DFT results

| Compound | Space group | Case | Method | Remark | Specific surface energy [J/m²] | observed |
|---|---|---|---|---|---|---|
| CsLaCd2Te2S2 | R-3m | (01-12) surface | r2SCAN+rVV10 | - | 0.37 | - |
| Sn4Se3S(10-11) surface | R3m | - | DFT (r2SCAN) | - | 0.02 | - |
| NiCoMnMo4B7N7SeS7Br3Cl3(0001) surface | P-3 | - | r2SCAN+rVV10 | - | 0.12 | - |
| orthorhombic LuGaO3(1 0 0) surface | - | - | DFT (r2SCAN) | - | 1.61 | - |
| indium selenide InSe3 | P1 | (0 1 1)-oriented surface | r2SCAN+rVV10 | - | 0.18 | - |
| barium tantalum sulfide Ba2TaS4 | I4/mmm | (1 1 0)-oriented surface | r2SCAN+rVV10 | - | 0.67 | - |
| Cr(1 1 1) surface | Pm-3n | 6.8 Å film | hybrid DFT (HSE06) | doubtful: it includes the strain energy of another functional's geometry | 3.88 | Cr (bcc, Im-3m): mean surface energy = 2.32 J/m² (value for 0 K) |
| hafnium nickel germanide HfNiGe | Pnma | (1 1 2)-oriented surface, no spin | DFT (r2SCAN) | - | 2.04 | - |